Calculations on Pd3FeAg2 (space group P4/mmm) with DFT-PBEsol (remark: doubtful: it relaxed to a cell whose proportions differ from the given one's by over 8%) yield a density of states within about 0.2 eV of the Fermi level of 0.613 states/eV per atom, a spin polarisation near the Fermi level of -48.06 %, a shear modulus (Hill average) of 54.47 GPa, a Young's modulus (Hill average) of 147.1 GPa, an elastic constant C11 of 244.6 GPa and an elastic constant C12 of 100.8 GPa.
With r2SCAN+rVV10, we obtain for Cs2ZrAs2 (space group Ibam) (remark: elastically unstable) an elastic constant (C11) of 28.3 GPa, an elastic constant (C12) of 17.5 GPa, an elastic constant (C13) of 12.0 GPa, an elastic constant (C22) of 35.2 GPa, an elastic constant (C23) of 8.3 GPa and an elastic constant (C33) of 61.8 GPa.
With DFT-r2SCAN, we obtain for Na5Tb4Si4O16F (space group I-4) (remark: signs depend on the cell's orientation) an electrons' part of the Pockels coefficient (r63) of 0.01 pm/V, an electrons' part of the Pockels coefficient (r41) of 0.01 pm/V and an electrons' part of the Pockels coefficient (r51) of 0.06 pm/V.
Calculations on Cmce BaB2Se6(001) on P4/nmm SnO(001) with r2SCAN+rVV10 with HSE06 band edges yield a valence offset (film less substrate) of -1.65 eV and a conduction offset (film less substrate) of 0.694 eV.